Computed values

r²SCAN+rVV10 gives orthorhombic ThO(CO<sub>3</sub>) (space group Amm2, orthorhombic) a total magnetic moment per formula unit of 0.00 μB. r²SCAN+rVV10 predicts that orthorhombic ScGeTe<sub>4</sub> (space group Cmc2<sub>1</sub>, orthorhombic) has a total magnetic moment per formula unit of 0.00 μB. r2SCAN predicts that orthorhombic K<sub>2</sub>Si<sub>2</sub>O<sub>5</sub> (space group Aea2, orthorhombic) has a total magnetic moment per formula unit of 0.00 μB. HSE06 predicts that orthorhombic Mn<sub>3</sub>Ir<sub>2</sub>PdNi<sub>6</sub> (space group Pmm2, orthorhombic) (remark: another spin order may be lower) has a total magnetic moment per formula unit of 17.3 μB. PBE predicts that full-Heusler MnRh<sub>2</sub>Sn (remark: other calculations of this phase find no net moment) has a total magnetic moment per formula unit of 4.76 μB. r²SCAN+rVV10 gives orthorhombic SrSn (space group Cmcm, orthorhombic) a total magnetic moment per formula unit of 0.00 μB. HSE06 predicts that monoclinic FeMoCo<sub>16</sub> (space group C2/m, monoclinic) (remark: another spin order may be lower) has a total magnetic moment per formula unit of 33.00 μB. r²SCAN+rVV10 predicts that cubic CdRh<sub>2</sub>Se<sub>4</sub> (space group Fd-3m, cubic) has a total magnetic moment per formula unit of 0.00 μB.